First-principles data

formula, space group, system, method, remark, result
PtTe2S6, C2/m, -, r2SCAN+rVV10, -, electron effective mass 0.64 m_e
ZrPd6Pt, P4/mmm, -, r2SCAN meta-GGA, -, average Bader charge of Zr 1.83 e; average Bader charge of Pd -0.25 e; average Bader charge of Pt -0.30 e
Eu(SeO3)Br, Pnma, -, r2SCAN meta-GGA, -, a-axis hole effective mass 12 m_e; mh* (∥ b) 21 m_e; hole effective mass along c 22 m_e
YAgOTe, R-3m, -, HSE06 hybrid DFT, without LO-TO splitting, highest phonon wavenumber at q = 0 (without LO–TO splitting) 509 cm⁻¹
SrLaInO4, Pca21, "Sr vacancy defect, at the allowed chemical potentials that minimize its formation energy", r2SCAN with HSE06 band edges, -, energy of formation for net charge +3 with the electron chemical potential at the VBM 1.59 eV; energy of formation for net charge -1 with the electron chemical potential at the VBM 4.58 eV; energy of formation for net charge -2 with the electron chemical potential at the VBM 5.84 eV
Zr5Ge3/GaP(110), -, -, r2SCAN meta-GGA, -, specific interfacial energy 0.21 J/m²
Lu2GeO5, C2/c, at 600 K, r2SCAN meta-GGA, -, frequency below which phonons contribute 50% of κL 45 cm⁻¹; frequency below which phonons contribute 90% of κL 232 cm⁻¹
Zr5Pb3, P63/mcm, "Sc incorporated on the Zr sublattice (8-fold site), 1 of 20 replaced", PET-MAD-S 1.6 (machine-learned potential), -, energy of substitution -0.16 eV
Sr4PtTi3O12, P4/m, -, r2SCAN + SOC, "The undoped crystal's own electrons and holes change the coefficient by 10 μV/K or more up to 10¹⁸ per cm³ at 900 K, and the second set's often at heavier doping and lower temperature too. Those values hang on the gap, and on giving electrons and holes the same relaxation time. r2SCAN usually makes a gap too narrow. HSE06 gives these bands a gap of 2.66 eV", "σ/τ (undoped, 900 K) 0.0020 ×10¹⁸ per Ω m s"
CdSn4Se5, I4/m, "(100) surface, 14.0 Å film", WC, -, surface EA 3.92 eV
AgCd2AlSe4, I-42m, -, r2SCAN+rVV10, -, "κL along a at 300 K (BTE, r2SCAN) 1.61 W/(m·K); phonon thermal conductivity along b at 300 K from r²SCAN Boltzmann transport calculations 1.61 W/(m·K); lattice thermal conductivity along [001] at 300 K obtained by solving the BTE with r2SCAN force constants 1.67 W/(m·K); phonon mean free path at 50% cumulative lattice thermal conductivity at 300 K (BTE, r2SCAN) 78.2 nm; isotopically pure average lattice thermal conductivity at 300 K (r2SCAN, BTE) 1.64 W/(m·K); τ_4ph⁻¹/τ_tot⁻¹ for heat-carrying modes (r2SCAN-BTE, T = 300 K) 34.0 %"
Mg4S2SeTe, Amm2, -, DFT (PBEsol), -, frequency of the lowest Γ-point optical mode (negative values denote imaginary frequencies) 45.90 cm⁻¹
Gd5Sc3O12, P21/c, -, "r2SCAN, with HSE06's ε∞", -, highest optical phonon frequency for q → 0 including the nonanalytic term 685 cm⁻¹
LiGaS2, Pna21, p-type carriers, HSE06 + SOC, -, highest power factor normalised by the relaxation time at 300 K 8.0 ×10¹⁰ W/(m K² s); highest power factor normalised by the relaxation time at 600 K 22 ×10¹⁰ W/(m K² s); highest power factor normalised by the relaxation time at 900 K 32 ×10¹⁰ W/(m K² s)
ordered Sr0.5Ca0.5CO3 (100) surface, Pmc21, "top layer O, then CaCO, from the bulk band edges", r2SCAN meta-GGA, -, surface EA 1.43 eV
Cs2OsCl6, Fm-3m, -, r2SCAN meta-GGA, -, ΔHf -1.46 eV atom⁻¹